Calculated properties

When dithallium sulfide (P6_3/mmc) (scheme: MBD-FI, parts: layers) is calculated with HSE06 without dispersion (on r2SCAN+rVV10's structures), the HSE06 exfoliation energy without dispersion correction is 0.5 meV/Å^2.

We ran HSE06 on GeSi7 (P-43m) and found that its theoretical energy band gap is 0.97 eV.

We ran r2SCAN on Rb3CdNp2O9 (P-3m1) and found that its energy above the ground-state hull is 39 meV per atom, its cohesion energy is 4.96 eV atom⁻¹, its crystal density is 6.91 g/cc and its DFT+SOC formation energy is -2.489 eV atom⁻¹.

We ran PET-OMAD-S (machine-learned potential) on RuPdSi2 (P4/mmm) and found that its average volume per atom is 13.1 A^3/atom.

We ran SevenNet-0 (machine-learned potential) on Co substituting for Si (CoSi) in Ni2ZrSi2 (I4/mmm) (1 in 10) and found that its substitution energy is 1.59 eV.

We ran r2SCAN+rVV10 on Na2WS4 (I-42m) and found that its energy above the ground-state hull is 37 meV per atom, its cohesion energy is 4.21 eV atom⁻¹, its crystal density is 3.33 g/cc and its DFT+SOC formation energy is -0.925 eV atom⁻¹.

When MnMo2Nb3 (Cmmm) is calculated with r2SCAN, the magnetic moment per atom is 0.00 μB per atom.

We ran r2SCAN on ZnPd2Ca2 (Immm) and found that its shear modulus is 29.0 GPa, its elastic modulus (E) is 76.3 GPa, its ν is 0.31, its crystal density is 5.61 g/cc, its bulk modulus is 67.3 GPa and its universal anisotropy factor AU is 0.45.

When TiPtHg (P4/nmm) (+2.4% shear strain between [100] and [001]) is calculated with LDA (VWN), the density of states within about 0.2 eV of the Fermi energy is 0.926 states/eV per atom.

We ran r2SCAN+rVV10 on PaKAs2 (R-3m) (at 300 K) and found that its phonon frequency below which 50% of the heat is carried for a grain size of 100 nm is 68 1/cm and its phonon frequency below which 90% of the heat is carried for a grain size of 100 nm is 121 1/cm.

When AlInPAs (R3m) (+0.5% biaxial strain in the (0001) plane) is calculated with DSH, the theoretical energy band gap is 2.08 eV.

We ran r2SCAN+rVV10 and r2SCAN on Al2SeS2 (I4_1md) and found that its largest thickness-shear coupling k² is 1.2 %, its thin-film piezo coefficient e31f (max.) is 0.19 C/m² and its maximum thin-film energy harvesting figure of merit is 0.66 GPa.

When InCo2Br8 (C2/m) is calculated with HSE06, the magnitude of the largest Co magnetic moment within atomic spheres is 2.63 μB and the magnitude of the largest Br magnetic moment within atomic spheres is 0.21 μB.

We ran r2SCAN on Ag7Mn (Fm-3m) and found that its K0 is 101 GPa.

We ran r2SCAN+U on CrSbO3 (Pnma) and found that its maximum on-site magnetic moment is 2.44 μB, its magnetisation μ0M is 0.00 T and its E(lowest non-FM order) − E(FM) is -4 meV per magnetic atom.

We ran r2SCAN+rVV10 on NpLiICl4 (C2/m) and found that its formation enthalpy is -1.94 eV atom⁻¹.

When the (110) surface of La2PAs (P4/mmm) (6.0 Å film) is calculated with PBEsol, the surface energy σ is 0.66 J/m^2.

When Sc3SeBr7 (P3m1) is calculated with r2SCAN+rVV10, the energy above the ground-state hull is 19 meV per atom, the cohesion energy is 4.28 eV atom⁻¹ and the crystal density is 4.07 g/cc.

When a (010)-oriented surface of SnSrS2 (Pmn2_1) (11.8 Å film) is calculated with HSE12, the surface ionization energy is 3.02 eV.

We ran r2SCAN on a neutral vacant Dy site (VDy) in BeRuDyB (P2_12_12_1) (Dy-rich) and found that its energy of formation is 4.28 eV.

When a (010)-oriented surface of Y2O4 (C2/m) (YO2-terminated, with YO2 beneath) is calculated with r2SCAN, the filled surface-state position with respect to the VB maximum is 0.56 eV, the unoccupied surface-state position below the conduction band edge is 0.53 eV and the isotropic surface stress f (tensile positive) is 1.1 N/m.

We ran a fit to the RPA's screening (on r2SCAN's bands) on thiazyl fluoride trimer (R-3) and found that its screening wave vector is 1.34 Å⁻¹.

When PtGd2Ge2 (C2/m) (u: 4.0, double counting: fixed, bands: pbesol, kelvin: 600) is calculated with PBEsol+DMFT at 600 K with U = 4 eV and a fixed double counting, the proportion of states on the magnetic ions at the poorer edge of the DMFT band gap, defined as 0 if the gap is absent or set by a broad band is 0.00 %.

When a vacant Te site (VTe) in hexagonal GST147 (P-3m1) (site 2d at 1/3 2/3 0.65, in the growth that favours it most) is calculated with r2SCAN+rVV10 with HSE06 band edges (remark: further charges may be stable), the formation energy for EF in the middle of the band gap is 1.33 eV.